Calculated properties

At the r²SCAN+U level, 1:2 ordered perovskite barium cobalt niobate shows a vibrational free energy (50 K) of 56 meV/atom, a vibrational free energy (100 K) of 53 meV/atom, a vibrational free energy (200 K) of 42 meV/atom, a vibrational free energy (298 K) of 22 meV/atom, a vibrational free energy (600 K) of -78 meV/atom and a vibrational free energy (1000 K) of -268 meV/atom. According to r²SCAN+U+rVV10, Rb3Mo2Br9 [P63/mmc] has a vibrational free energy (50 K) of 17 meV/atom, a vibrational free energy (100 K) of 8 meV/atom, a vibrational free energy (200 K) of -24 meV/atom, a vibrational free energy (298 K) of -69 meV/atom, a vibrational free energy (600 K) of -248 meV/atom and a vibrational free energy (1000 K) of -546 meV/atom. According to r²SCAN+rVV10, CdZnTe2 [P-4m2, tetragonal] has a vibrational free energy (50 K) of 20 meV/atom, a vibrational free energy (100 K) of 12 meV/atom, a vibrational free energy (200 K) of -17 meV/atom, a vibrational free energy (298 K) of -57 meV/atom, a vibrational free energy (600 K) of -225 meV/atom and a vibrational free energy (1000 K) of -508 meV/atom. According to r²SCAN, Ga3VO7 [R3m, rhombohedral] has a vibrational free energy (50 K) of 74 meV/atom, a vibrational free energy (100 K) of 72 meV/atom, a vibrational free energy (200 K) of 63 meV/atom, a vibrational free energy (298 K) of 48 meV/atom, a vibrational free energy (600 K) of -36 meV/atom and a vibrational free energy (1000 K) of -200 meV/atom. At the r²SCAN+rVV10 level, Bi6TeO12 [R-3, rhombohedral] shows a vibrational free energy (50 K) of 51 meV/atom, a vibrational free energy (100 K) of 48 meV/atom, a vibrational free energy (200 K) of 33 meV/atom, a vibrational free energy (298 K) of 10 meV/atom, a vibrational free energy (600 K) of -100 meV/atom and a vibrational free energy (1000 K) of -303 meV/atom. At the r²SCAN level, monoclinic stannous fluoride shows a vibrational free energy (50 K) of 34 meV/atom, a vibrational free energy (100 K) of 29 meV/atom, a vibrational free energy (200 K) of 8 meV/atom, a vibrational free energy (298 K) of -23 meV/atom, a vibrational free energy (600 K) of -161 meV/atom and a vibrational free energy (1000 K) of -402 meV/atom. At the r²SCAN level, Sr4BiO6 [R-3c] shows a vibrational free energy (50 K) of 39 meV/atom, a vibrational free energy (100 K) of 36 meV/atom, a vibrational free energy (200 K) of 20 meV/atom, a vibrational free energy (298 K) of -6 meV/atom, a vibrational free energy (600 K) of -127 meV/atom and a vibrational free energy (1000 K) of -345 meV/atom. According to r²SCAN, Li4(BH4)(NH2)3 [I2_13, cubic] has a vibrational free energy (50 K) of 187 meV/atom, a vibrational free energy (100 K) of 186 meV/atom, a vibrational free energy (200 K) of 182 meV/atom, a vibrational free energy (298 K) of 172 meV/atom, a vibrational free energy (600 K) of 118 meV/atom and a vibrational free energy (1000 K) of 5 meV/atom.